Computed values

With DFT (r2SCAN), we obtain for Sc3AgZn2 (P4/mmm) a hull distance of 0.0 meV per atom, an atomization energy per atom of 3.35 eV atom⁻¹, a density of states at the Fermi level of 0.71 per eV per atom, a γ_bare of 10.08 mJ/(mol K²) and a crystallographic density D_x of 5.46 g cm⁻³.

Calculations on Ba4Hf3O10 (I4/mmm) with r2SCAN, harmonic yield a r2SCAN vibrational entropy at 298 K of 452 J/(mol K), a highest q = 0 phonon frequency from the analytic part of the r2SCAN dynamical matrix of 709 cm-1, a most negative vibrational frequency with the r2SCAN meta-GGA (0 if all frequencies are real) of 0 cm-1, a r2SCAN frequency of the lowest optical mode at Γ (negative values denote imaginary frequencies) of 52 cm-1, a r²SCAN mean phonon frequency of 269 cm-1 and a zero-point energy (r2SCAN) of 50.1 meV per atom.

Calculations on a thin film exposing the (001) face of ZrTiSi (thickness ≈ 7 Å, indices referred to the ordered cell, Hf substituted for the outermost Zr) with PBEsol+DMFT yield a coefficient of the T-linear term in the electronic heat capacity of 7.623 mJ/(mol K²).

Calculations on OsRu3Se8 (R-3) with DFT (PBEsol) yield an average linear CTE at 300 K of 6.760 ×10⁻⁶ K⁻¹, a Grüneisen parameter at 300 K of 1.538, a molar heat capacity at constant pressure and 300 K of 276.8 J/(mol K) and a S(298.15 K) of 325.1 J/(mol K).

With DFT (r2SCAN), we obtain for TbAsO4 (I41/amd) a C_V,m at 50 K of 18.0 J/(mol K), a C_V,m at 100 K of 50.4 J/(mol K), a C_V,m at 200 K of 89.4 J/(mol K), a C_V,m at 298 K of 110.4 J/(mol K), a C_V,m at 600 K of 135.6 J/(mol K) and a C_V,m at 1000 K of 144.0 J/(mol K).

With PBEsol+DMFT, we obtain for the (100) surface of La4RuIr (Cmmm) (4.7 Å film) a coefficient of the T-linear term in the electronic heat capacity of 11.058 mJ/(mol K²).

Calculations on PdPtCu2 (P4/mmm) with DFT (r2SCAN) yield a hull distance of 24 meV per atom, an atomization energy per atom of 4.52 eV atom⁻¹, a density of states at the Fermi level of 0.79 per eV per atom, a γ_bare of 7.40 mJ/(mol K²), a crystallographic density D_x of 13.37 g cm⁻³ and a formation energy with SOC of -0.123 eV atom⁻¹.

With PBEsol+DMFT, we obtain for BaRu2SnO6 (P4/mmm) a coefficient of the T-linear term in the electronic heat capacity of 68.16 mJ/(mol K²).